Calculated properties

At the r2SCAN meta-GGA level, B27 TiSi shows a shortest Si–Si bond length of 2.39 Å and a shortest Ti–Si distance of 2.56 Å.
According to optPBE-vdW, TiSn3S3Se5 [P3m1] (+1.6% uniaxial strain along [1-100]) has an atomic volume of 25.7 Å3/atom.
At the r2SCAN with spin–orbit coupling level, NdRuAsO [P4/nmm] (remark: The undoped crystal's own electrons and holes change the coefficient by 10 μV/K or more up to 10²¹ per cm³ at 300 K, up to 10²¹ at 600 K and up to 10²¹ at 900 K, and the second set's often at heavier doping and lower temperature too. Those values hang on the overlap, and on giving electrons and holes the same relaxation time. r2SCAN can close a real gap. In the DFT code and without spin-orbit coupling, HSE06 gives these bands no gap) shows a 300 K intrinsic carrier concentration of 1.9e+21 cm⁻³, a 600 K intrinsic carrier concentration of 1.9e+21 cm⁻³ and a 900 K intrinsic carrier concentration of 2e+21 cm⁻³.
At the SG4 level, the (110) facet of Ti$_{4}$NiZn [P4/mmm] (4.2 Å thick) shows an E$_{vac}$ − E$_{F}$ of 3.96 eV.
At the r2SCAN with spin–orbit coupling level, Rh$_{2}$MoO$_{6}$ [P4$_{2}$/mnm] (remark: The undoped crystal's own electrons and holes change the coefficient by 10 μV/K or more up to 10²¹ per cm³ at 300 K, up to 10²¹ at 600 K and up to 10²¹ at 900 K, and the second set's often at heavier doping and lower temperature too. Those values, of which some even have their sign reversed, hang on the overlap, and on giving electrons and holes the same relaxation time. r2SCAN can close a real gap. HSE06 gives these bands a gap of 0.63 eV) shows an intrinsic S$_{aa}$(300 K) of 10 uV/K, an intrinsic S$_{aa}$(600 K) of -44 uV/K, an intrinsic S$_{aa}$(900 K) of -70 uV/K, an intrinsic Seebeck coefficient along the c axis at room temperature of 58 uV/K, an intrinsic Seebeck coefficient along the c axis at 600 K of 72 uV/K and an intrinsic Seebeck coefficient along the c axis at 900 K of 73 uV/K.
At the r2SCAN meta-GGA level, Sr$_{2}$LaIrO$_{6}$ [R$\bar{3}$] shows a Sr c-axis RMS displacement at 298 K of 0.113 Å, a square root of the mean-square displacement (MSD) of Sr along an axis normal to c at 298 K of 0.096 Å, a La c-axis RMS displacement at 298 K of 0.078 Å, a square root of the mean-square displacement (MSD) of La along an axis normal to c at 298 K of 0.072 Å, an Ir c-axis RMS displacement at 298 K of 0.062 Å and a square root of the mean-square displacement (MSD) of Ir along an axis normal to c at 298 K of 0.058 Å.
At the r2SCAN meta-GGA level, V5Al [Cmmm] shows a calculated band gap of 0.00 eV.
At the r2SCAN+rVV10 level, Cs$_{3}$AgS$_{2}$ [R$\bar{3}$c] shows an energy above the ground-state hull of 0.0 meV atom⁻¹, an E$_{coh}$ per atom of 3.01 eV/atom and a density of 3.99 g/cm3.
At the r2SCAN meta-GGA level, Au$_{12}$Zn$_{3}$Cu [Im$\bar{3}$m] (+2.4% (001) biaxial strain, out-of-plane dimension fixed) (remark: doubtful) shows an E$_{strained}$ − E$_{unstrained}$ of 16.38 meV atom⁻¹.
At the r2SCAN meta-GGA level, the (110) surface of AgCu5 [P4/mmm] (3.7 Å film) shows an E$_{vac}$ − E$_{F}$ of 4.68 eV.
According to HSE06 hybrid DFT, CrPaGe$_{2}$O$_{8}$ [I$\bar{4}$m2] has a calculated band gap of 3.10 eV.
According to revTPSS, Al$_{3}$BN$_{4}$ [R3m] has a hole eff. mass (directional harmonic avg.) of 0.683 m_0.
At the r2SCAN with HSE06 band edges level, Pb$_{Bi}$ in Rb$_{2}$Bi$_{2}$(SeO$_{3}$)$_{3}$F$_{2}$ [Cm] (2a (0.71, 0, 0.18)) shows a number of unpaired electrons (q = +1) of 0.00, a number of unpaired electrons (q = 0) of 1 and a number of unpaired electrons (q = -1) of 0.00.
According to HSE06 hybrid DFT, the (11$\bar{2}$0) facet of Ba$_{3}$Au [R$\bar{3}$m] (9.2 Å thick) (remark: doubtful: it includes the strain energy of another functional's geometry) has a surface formation energy of 0.38 J m-2.
According to r2SCAN meta-GGA, TmAuGe [P6$_{3}$mc] has an absorptive part of the interband relative permittivity at 3 eV of 15 and an absorptive part of the interband relative permittivity at 5 eV of 9.9.
According to r2SCAN meta-GGA, CuHfSn$_{2}$S$_{5}$ [Cmc2$_{1}$] has a DOS at the Fermi level of 0.42 per eV per atom.
At the r2SCAN+rVV10 level, Pb$_{4}$SeCl$_{6}$ [Cm] shows an energy above the ground-state hull of 28 meV atom⁻¹, an E$_{coh}$ per atom of 3.38 eV/atom, a density of 6.34 g/cm3 and an energy of formation including the spin-orbit interaction of -1.188 eV/atom.
According to r2SCAN meta-GGA, Sc6BiAs3P2 [C2/m] has an occupation n_3d per Sc atom of 1.8, an occupation n_6s per Bi atom of 1.6, an occupied Bi 6s band centre relative to E$_{F}$ of -10.96 eV, an occupation n_6p per Bi atom of 3.8, an occupied Bi 6p band centre relative to E$_{F}$ of -2.33 eV and an occupation n_4s per As atom of 1.6.
At the r2SCAN with HSE06 band edges level, GaOs on amorphous SiO2 (remark: a learned potential made the glass; doubtful) shows a p-type SBH of 5.18 eV.
At the r2SCAN+rVV10 level, RbPbTlBr$_{6}$ [P312] shows an atomic volume of 38.4 Å3/atom.
At the r2SCAN meta-GGA level, SrMnPF [P4/nmm] shows an average Bader volume per Sr atom of 17.3 Å^3, an average Bader volume per Mn atom of 13.0 Å^3, an average Bader volume per P atom of 28.7 Å^3 and an average Bader volume per F atom of 14.1 Å^3.
At the rVV10 level, Mo$_{4}$Se$_{3}$ [R$\bar{3}$m] (constrained to the Bi$_{4}$Se$_{3}$ lattice) shows a lowest zone-centre optic mode frequency (negative when imaginary) of -53.49 1/cm.
According to r2SCAN+U, CuPdO$_{2}$ [Pmna] has a calculated band gap of 1.34 eV.
According to SevenNet-0 (machine-learned potential), AlCu [P6/mmm] (-1.2% [1$\bar{1}$00] uniaxial strain) (remark: without LO-TO splitting) has a highest phonon wavenumber at q = 0 (without LO–TO splitting) of 349 1/cm.